DFT results

Within HSE06 hybrid DFT, CsCdGaF6 (space group Pnma, no. 62) is found to have a net magnetic moment of 0.00 μB/atom.

V6W2Al (space group C2/m, no. 12) was studied in r2SCAN meta-GGA, where its net magnetic moment equals 0.00 μB/atom.

Tl2CrF6 (space group P-3m1, no. 164) was studied in TM (remark: doubtful: the cell isn't fully relaxed), where its net magnetic moment equals 0.22 μB/atom.

BaCo2Al5 (space group Immm, no. 71) was studied in r2SCAN meta-GGA, where its net magnetic moment equals 0.00 μB/atom.

Ta8Ge (space group R-3) was studied in r2SCAN meta-GGA, where its net magnetic moment equals 0.00 μB/atom.

ZrSnO4 (space group Cmmm, no. 65) was studied in HSE06+D3, where its net magnetic moment equals 0.00 μB/atom.

Zn3TeO6 (space group C2/c, no. 15) was studied in r2SCAN meta-GGA, where its net magnetic moment equals 0.00 μB/atom.

Within r2SCAN+rVV10, Ca3Ag3Mg4F17 (space group Pmc21) is found to have a net magnetic moment of 0.00 μB/atom.